Calculated properties

Y2TaNbO8 (P2), on the lattice of In2TaNbO8
functional: r2SCAN
average nearest-neighbour interatomic distance: 1.942 Å
avg. NN distance at the Y site (6 neighbors): 2.257 Å